DFT results

* Co₁₃Pt₃ (space group #187): DFT-r2SCAN avg. on-site spring constant k of Co 132 N/m, avg. on-site spring constant k of Pt 216 N/m
* C₂H₇N₄SBr (space group #2): r²SCAN+rVV10 avg. on-site spring constant k of C 843 N/m, avg. on-site spring constant k of H 256 N/m, avg. on-site spring constant k of N 863 N/m, avg. on-site spring constant k of S 217 N/m, avg. on-site spring constant k of Br 34 N/m
* Sr2Pt(OH)8 (space group P21/c): DFT-r2SCAN avg. on-site spring constant k of Sr 116 N/m, avg. on-site spring constant k of Pt 757 N/m, avg. on-site spring constant k of O 372 N/m, avg. on-site spring constant k of H 260 N/m
* FeGeF₆ (space group #2): r²SCAN+U avg. on-site spring constant k of Fe 179 N/m, avg. on-site spring constant k of Ge 588 N/m, avg. on-site spring constant k of F 157 N/m
* Ba6Mg23 (space group Fm-3m): DFT-r2SCAN avg. on-site spring constant k of Ba 45 N/m, avg. on-site spring constant k of Mg 41 N/m
* Sn(SeO₃)₂ (space group #14): DFT-r2SCAN avg. on-site spring constant k of Sn 412 N/m, avg. on-site spring constant k of Se 537 N/m, avg. on-site spring constant k of O 246 N/m
* Zn₄MnSe₅ (space group #160): DFT-r2SCAN avg. on-site spring constant k of Zn 97 N/m, avg. on-site spring constant k of Mn 109 N/m, avg. on-site spring constant k of Se 134 N/m
* La4NiCo3O12 (space group P-1): r²SCAN+U avg. on-site spring constant k of La 170 N/m, avg. on-site spring constant k of Ni 239 N/m, avg. on-site spring constant k of Co 370 N/m, avg. on-site spring constant k of O 162 N/m
* KV₃O₈ (space group #11): DFT-r2SCAN avg. on-site spring constant k of K 25 N/m, avg. on-site spring constant k of V 623 N/m, avg. on-site spring constant k of O 260 N/m
* Ag₂GaSbS₄ (space group #31): DFT-r2SCAN avg. on-site spring constant k of Ag 41 N/m, avg. on-site spring constant k of Ga 173 N/m, avg. on-site spring constant k of Sb 119 N/m, avg. on-site spring constant k of S 118 N/m
* Gd2S3-type Sc₂O₃ (space group #62): DFT-r2SCAN avg. on-site spring constant k of Sc 247 N/m, avg. on-site spring constant k of O 192 N/m
* rock-salt MnTe: r²SCAN+rVV10 avg. on-site spring constant k of Mn 48 N/m, avg. on-site spring constant k of Te 75 N/m
* LiMnO4·3H2O (space group P63mc): r²SCAN+rVV10 avg. on-site spring constant k of Li 61 N/m, avg. on-site spring constant k of Mn 1133 N/m, avg. on-site spring constant k of O 414 N/m, avg. on-site spring constant k of H 278 N/m
* Sr₂CuTe₂F₂ (space group #115): DFT-r2SCAN avg. on-site spring constant k of Sr 88 N/m, avg. on-site spring constant k of Cu 74 N/m, avg. on-site spring constant k of Te 85 N/m, avg. on-site spring constant k of F 69 N/m
* Zr₅Sn₃Si (space group #193): DFT-r2SCAN avg. on-site spring constant k of Zr 149 N/m, avg. on-site spring constant k of Sn 137 N/m, avg. on-site spring constant k of Si 171 N/m
* BaSr₂CuF₈ (space group #2): DFT-r2SCAN avg. on-site spring constant k of Ba 136 N/m, avg. on-site spring constant k of Sr 126 N/m, avg. on-site spring constant k of Cu 242 N/m, avg. on-site spring constant k of F 83 N/m